Task: estimate the DFT-PBEsol result for Sn2S3Te [R-3m].
Answer: unit cell volume (hexagonal axes) 918.1 Å³ and number of formula units Z 6

Q: What does r2SCAN+rVV10 give for BaB4S7 [Pmn21]?
A: The unit cell volume (Z = 2) is 396.0 Å³.

Q: What does PBE0 give for KO₄Se [No. 2]?
A: The unit cell volume (Z = 2) is 219.0 Å³.

Task: estimate the DFT-PBE result for Hf3ZrN2 [Amm2].
Answer: unit cell volume (12 atoms) 188.0 Å³ and volume per atom 15.67 Å³

Task: estimate the DFT-PBEsol result for Hf₃N₄O₂Zr [No. 38].
Answer: unit cell volume 342.9 Å³ and number of formula units Z 2

Task: estimate the DFT-r2SCAN result for BaMnN₃ [No. 63].
Answer: unit cell volume (Z = 4) 300.4 Å³

Q: What does DFT-PBEsol give for Pb2SSe [P3m1]?
A: The unit cell volume is 109.7 Å³, the number of atoms in the cell is 4 and the volume per atom is 27.41 Å³.

Task: estimate the DFT-r2SCAN result for AuKS₂ [No. 47].
Answer: unit cell volume (4 atoms) 104.8 Å³

Task: estimate the DFT-r2SCAN result for monoclinic O₂W.
Answer: unit cell volume (Z = 4) 133.1 Å³ and volume per atom 11.09 Å³

Q: What does DFT-PBEsol give for AgCd₂GaSe₄ [No. 42]?
A: The unit cell volume (Z = 4) is 839.2 Å³.

Task: estimate the r2SCAN+rVV10 result for Br₃CsNi [No. 221].
Answer: unit cell volume (5 atoms) 137.7 Å³

Task: estimate the DFT-PBE result for Rb2Mn3S4 [Ibam].
Answer: unit cell volume 955.8 Å³ and number of formula units Z 4

Task: estimate the r2SCAN+D3(BJ) result for Nb₂PdS₄Se₂ [No. 12].
Answer: unit cell volume (18 atoms) 362.2 Å³

Task: estimate the DFT-r2SCAN result for YPdAs [P-62m].
Answer: unit cell volume (9 atoms) 174.1 Å³ and volume per atom 19.34 Å³

Q: What does DFT-PBEsol give for Cd₄HgSSe₄ [No. 44]?
A: The unit cell volume is 550.9 Å³ and the number of formula units Z is 2.

Q: What does DFT-PBEsol give for W4Re [R-3m]?
A: The unit cell volume (hexagonal axes) is 232.1 Å³ and the number of formula units Z is 3.